DFT results

1. Sr4Hf3SnO12 (P-1), at 600 K: r2SCAN frequency below which heat is carried (50%) 64 cm-1, frequency below which heat is carried (90%) 312 cm-1
2. GaBaON (Pca2_1): r2SCAN strongest infrared line 608 cm-1, strongest infrared line's intensity 597 km/mol, total infrared intensity 3246 km/mol, highest polar longitudinal frequency 747 cm-1
3. AlMgYSe4 (Imma), Ca_Y: r2SCAN+rVV10 with HSE06 band edges (remark: further charges may be stable) emission width at 300 K (electron capture at charge 0) 0.37 eV
4. bismuth copper oxyselenide (P4/nmm), F_Se, under the most favorable growth conditions for the defect: r2SCAN with HSE06 band edges formation energy with Fermi level in mid gap 1.14 eV
5. Ru2BiSb (Pmc21), 1 + 1 superlattice: r2SCAN mean distance from Bi to its 6 nearest neighbours 2.724 Å
6. Mo2C(101)/SrIn2P2(0001) interface: r2SCAN+rVV10 shortest distance across 2.47 Å, interface dipole -0.372 eV
7. Ni7Pd (P-6m2): r2SCAN interband ε2 (0.5 eV) 49, interband ε2 (0.75 eV) 31, interband ε2 (1 eV) 36, interband ε2 (1.25 eV) 42, interband ε2 (1.5 eV) 34, interband ε2 (2 eV) 20
8. Co12Sc2As7 (P-6): r2SCAN (remark: metallic, and in good metals electrons carry most of the heat) bulk over shear modulus 2.26, longitudinal sound speed 5.84 km/s, transverse sound speed 3.08 km/s, mean sound speed 3.44 km/s, Debye temperature 438 K, minimum lattice thermal conductivity 1.2 W/(m K)
9. RuLaAsN (P4/nmm): r2SCAN resistivity times mean free path along worst axis 28.4 ×10⁻¹⁶ Ω m²
10. PdSr4 (Pm-3m): r2SCAN elastic constant (C11) 37.5 GPa, elastic constant (C12) 11.5 GPa, elastic constant (C44) 11.4 GPa
11. CuBiS2 (Pnma), Cu_Bi: r2SCAN+rVV10 with HSE06 band edges (remark: further charges may be stable) unpaired electrons (charge 0) 0.00, unpaired electrons (charge -1) 1, unpaired electrons (charge -2) 0.00
12. CdI2-type silicon disulfide, calculated at 300 K: r2SCAN+rVV10 frequency below which heat is carried (50%) 128 cm-1, frequency below which heat is carried (90%) 272 cm-1
13. La2Sn2O7 (Fd-3m), Cu substituting for Sn, 1 in 8: HSE06 lattice constant a 10.66 Å, mean distance from the doped site to its 6 nearest neighbours 2.001 Å, change in volume per atom -1.206 %
14. Ca2PF (Pmmn), calculated at 300 K: r2SCAN lattice thermal conductivity 6.7 W/(m K), isotopically pure lattice thermal conductivity 6.8 W/(m K), lattice thermal conductivity in 100 nm grains 5.1 W/(m K), lattice thermal diffusivity 3.8 mm²/s, isochoric heat capacity 1.78 MJ/(m³ K), heat capacity weighted anharmonic linewidth percent of frequency 1.5
15. Nb4SnBa6O18 (R-3m): r2SCAN volume 14.3 Å³ per atom
16. NbTa3O10 (P1), ε_[100] = -3%, uniaxial: r2SCAN longest distance from O to its first shell of neighbours 2.195 Å, mean transverse strain 0.847 %
17. open-framework silicon (Si24), +1% (010) biaxial strain: PBEsol energy relative to the unstrained cell 2.184 meV/atom, mean in-plane stress, positive in tension 1.649 GPa
18. SrTeS3 (Pnma): r2SCAN+rVV10 electron effective mass 0.80 electron masses
19. CuAlSe2(110)/LaGaO3(100) interface: r2SCAN+rVV10 work of separation 1.48 J/m², shortest distance across 1.77 Å, interface dipole 1.53 eV
20. La2AgGaS5 (Cmc21): r2SCAN elastic constant (C44) 23.5 GPa, elastic constant (C55) 39.0 GPa, elastic constant (C66) 31.1 GPa
21. CuY3GeS7 (P6_3), Mg_Y: r2SCAN with HSE06 band edges (remark: further charges may be stable) zero phonon line (electron capture at charge 0) 2.23 eV, relaxation energy (electron capture at charge 0) 0.34 eV, mean phonon energy (electron capture at charge 0) 27 meV, lower bound on the Huang Rhys factor (electron capture at charge 0) 12.6, classical barrier to nonradiative capture (electron capture at charge 0) 2.60 eV, emission peak if radiative (electron capture at charge 0) 1.88 eV
22. Zr2V2Ru (I4/mmm): r2SCAN magnetic moment 0.00 μB per atom
23. Sn12Pt4Ca (Im-3): r2SCAN formation energy -0.39 eV per atom
24. spinel Ni3O4: r2SCAN+U log moment slope with log volume 0.67, hydrostatic bulk modulus 198 GPa
25. GaMgAgTe3 (Cm), hole-type charge carriers: HSE06 with spin–orbit coupling highest power factor over relaxation time (300 K) 9.7 ×10¹⁰ W/(m K² s), highest power factor over relaxation time (600 K) 21 ×10¹⁰ W/(m K² s), highest power factor over relaxation time (900 K) 30 ×10¹⁰ W/(m K² s)
26. AlPd2MgLa (P4/nmm): r2SCAN permittivity at 633 nm (ε1) -7.7, permittivity at 633 nm (ε2) 12
27. BiCu3Ni4O12 (Im-3): r2SCAN+U (remark: metallic, and in good metals electrons carry most of the heat) bulk over shear modulus 2.21, longitudinal sound speed 6.67 km/s, transverse sound speed 3.54 km/s, mean sound speed 3.96 km/s, Debye temperature 557 K, minimum lattice thermal conductivity 1.7 W/(m K)
28. Al2Sc3Ge4 (C2/m): r2SCAN colour CIELAB (L*) 78, colour CIELAB (a*) -2, colour CIELAB (b*) 3, colour CIELAB (C*) 4
29. Al2NiTi (P4/mmm): r2SCAN unscreened plasma energy of free electrons 3.83 eV, least unscreened plasma energy over polarisations 2.72 eV, lowest plasmon 17.23 eV, plasmonic quality −ε1/ε2 at 633 nm 0.03, sunlight absorbed by an opaque piece 43 %, daylight through a 10 nm film 30 %
30. Nb2TaTi3GeSi2 (Amm2): PBEsol formation energy -0.67 eV per atom
31. GaPt2RhSc4 (R-3m): MACE-MPA-0 (machine-learned potential) bulk modulus 115 GPa
32. Bi3Te (Pmm2): r2SCAN+rVV10 colour CIELAB (L*) 95, colour CIELAB (a*) 1, colour CIELAB (b*) -1, colour CIELAB (C*) 1